Calculated properties

compound  symmetry  theory  result
Y₂GeCl₂  P3̄m1, trigonal  r²SCAN+rVV10  energy above hull (E_hull) 0.0 meV atom⁻¹; cohesive energy Ec 5.04 eV atom⁻¹; mass density 4.07 g cm⁻³
CsTlCl₂  R3̄m, rhombohedral  r²SCAN+rVV10  energy above hull (E_hull) 47 meV atom⁻¹; cohesive energy Ec 3.17 eV atom⁻¹; mass density 4.64 g cm⁻³; formation energy with SOC -1.685 eV atom⁻¹
NiSi₆₄  P4̄3m, cubic  DFT-r2SCAN  energy above hull (E_hull) 30 meV atom⁻¹; cohesive energy Ec 4.65 eV atom⁻¹; mass density 2.39 g cm⁻³
AgCuO₂  C2, monoclinic  r²SCAN+U  energy above hull (E_hull) 36 meV atom⁻¹; mass density 6.75 g cm⁻³